Calculated properties

r²SCAN predicts that O8Ru2Sr (R-3) has a vib. entropy (50 K) of 41 J/(mol K), a vib. entropy (100 K) of 110 J/(mol K), a vib. entropy (200 K) of 221 J/(mol K), a vib. entropy (298 K) of 300 J/(mol K), a vib. entropy (600 K) of 464 J/(mol K) and a vib. entropy (1000 K) of 596 J/(mol K).
r²SCAN gives Cu2In2S6Si (Cc) a vib. entropy (50 K) of 48 J/(mol K), a vib. entropy (100 K) of 129 J/(mol K), a vib. entropy (200 K) of 258 J/(mol K), a vib. entropy (298 K) of 351 J/(mol K), a vib. entropy (600 K) of 531 J/(mol K) and a vib. entropy (1000 K) of 669 J/(mol K).
r²SCAN gives BaF7V (P2_1/m) a vib. entropy (50 K) of 29.7 J/(mol K), a vib. entropy (100 K) of 78.3 J/(mol K), a vib. entropy (200 K) of 162.9 J/(mol K), a vib. entropy (298 K) of 230.4 J/(mol K), a vib. entropy (600 K) of 369.9 J/(mol K) and a vib. entropy (1000 K) of 480.6 J/(mol K).
r2SCAN+rVV10 gives AgC6F5 (Cmcm) a vib. entropy (50 K) of 34 J/(mol K), a vib. entropy (100 K) of 78 J/(mol K), a vib. entropy (200 K) of 156 J/(mol K), a vib. entropy (298 K) of 220 J/(mol K), a vib. entropy (600 K) of 365 J/(mol K) and a vib. entropy (1000 K) of 497 J/(mol K).
r2SCAN+U gives In2MnO4 (Fd-3m) a vib. entropy (50 K) of 9.8 J/(mol K), a vib. entropy (100 K) of 35.7 J/(mol K), a vib. entropy (200 K) of 95.2 J/(mol K), a vib. entropy (298 K) of 146.3 J/(mol K), a vib. entropy (600 K) of 254.8 J/(mol K) and a vib. entropy (1000 K) of 340.9 J/(mol K).
r2SCAN+rVV10 gives Sr5Se4S (I4/mmm) a vib. entropy (50 K) of 45 J/(mol K), a vib. entropy (100 K) of 146 J/(mol K), a vib. entropy (200 K) of 294 J/(mol K), a vib. entropy (298 K) of 388 J/(mol K), a vib. entropy (600 K) of 560 J/(mol K) and a vib. entropy (1000 K) of 686 J/(mol K).
r2SCAN+U gives CaMoO5Si (C2/c) a vib. entropy (50 K) of 9.6 J/(mol K), a vib. entropy (100 K) of 34.4 J/(mol K), a vib. entropy (200 K) of 92.0 J/(mol K), a vib. entropy (298 K) of 142.4 J/(mol K), a vib. entropy (600 K) of 256.0 J/(mol K) and a vib. entropy (1000 K) of 351.2 J/(mol K).
r2SCAN+U predicts that double perovskite La2MnO6Zn has a vib. entropy (50 K) of 15 J/(mol K), a vib. entropy (100 K) of 56 J/(mol K), a vib. entropy (200 K) of 143 J/(mol K), a vib. entropy (298 K) of 217 J/(mol K), a vib. entropy (600 K) of 371 J/(mol K) and a vib. entropy (1000 K) of 494 J/(mol K).
r²SCAN gives C2LaLiO6 (C2/c) a vib. entropy (50 K) of 11 J/(mol K), a vib. entropy (100 K) of 44 J/(mol K), a vib. entropy (200 K) of 112 J/(mol K), a vib. entropy (298 K) of 168 J/(mol K), a vib. entropy (600 K) of 294 J/(mol K) and a vib. entropy (1000 K) of 406 J/(mol K).
r2SCAN+rVV10 predicts that Bi2Se2Te (R3m) has a vib. entropy (50 K) of 48.5 J/(mol K), a vib. entropy (100 K) of 111.0 J/(mol K), a vib. entropy (200 K) of 190.0 J/(mol K), a vib. entropy (298 K) of 238.0 J/(mol K), a vib. entropy (600 K) of 324.5 J/(mol K) and a vib. entropy (1000 K) of 388.0 J/(mol K).
r²SCAN gives O8P2SnTi (P2_1/m) a vib. entropy (50 K) of 18 J/(mol K), a vib. entropy (100 K) of 55 J/(mol K), a vib. entropy (200 K) of 136 J/(mol K), a vib. entropy (298 K) of 205 J/(mol K), a vib. entropy (600 K) of 367 J/(mol K) and a vib. entropy (1000 K) of 506 J/(mol K).
r2SCAN+U predicts that CrSiF6 (P-1) has a vib. entropy (50 K) of 12.8 J/(mol K), a vib. entropy (100 K) of 42.4 J/(mol K), a vib. entropy (200 K) of 104.8 J/(mol K), a vib. entropy (298 K) of 158.4 J/(mol K), a vib. entropy (600 K) of 276.8 J/(mol K) and a vib. entropy (1000 K) of 373.6 J/(mol K).
r²SCAN predicts that Ca3Ge4Ir4 (I-43m) has a vib. entropy (50 K) of 50 J/(mol K), a vib. entropy (100 K) of 145 J/(mol K), a vib. entropy (200 K) of 296 J/(mol K), a vib. entropy (298 K) of 397 J/(mol K), a vib. entropy (600 K) of 583 J/(mol K) and a vib. entropy (1000 K) of 722 J/(mol K).
r²SCAN gives tychite (C4Mg2Na6O16S) a vib. entropy (50 K) of 32 J/(mol K), a vib. entropy (100 K) of 133 J/(mol K), a vib. entropy (200 K) of 354 J/(mol K), a vib. entropy (298 K) of 528 J/(mol K), a vib. entropy (600 K) of 914 J/(mol K) and a vib. entropy (1000 K) of 1244 J/(mol K).
r²SCAN gives double perovskite BiO6Sr2Y a vib. entropy (50 K) of 19 J/(mol K), a vib. entropy (100 K) of 69 J/(mol K), a vib. entropy (200 K) of 167 J/(mol K), a vib. entropy (298 K) of 244 J/(mol K), a vib. entropy (600 K) of 401 J/(mol K) and a vib. entropy (1000 K) of 524 J/(mol K).
r2SCAN+rVV10 gives C6H14Cl4N4 (Pnnm) a vib. entropy (50 K) of 31 J/(mol K), a vib. entropy (100 K) of 95 J/(mol K), a vib. entropy (200 K) of 213 J/(mol K), a vib. entropy (298 K) of 311 J/(mol K), a vib. entropy (600 K) of 552 J/(mol K) and a vib. entropy (1000 K) of 795 J/(mol K).